Hf₂Zr₂S₅Se₃ (space group P3m1, No. 156), substitutional As on the S site (site 5 of 5), substituted fraction x = 1/15 by r2SCAN+D3(BJ)-ATM → total spin magnetic moment of the cell 1 μB, maximum site-projected spin moment 0.396 μB
Ca6SnO8 (space group Fm-3m), N on O's site, site 24e at 0.22 0 0, in the growth that favours it most by r2SCAN with HSE06 band edges → formation energy (charge +2, Fermi level at VBM) 1.48 eV, formation energy (charge +1, Fermi level at VBM) 2.08 eV, formation energy (charge 0, Fermi level at VBM) 3.39 eV, formation energy (charge -1, Fermi level at VBM) 5.95 eV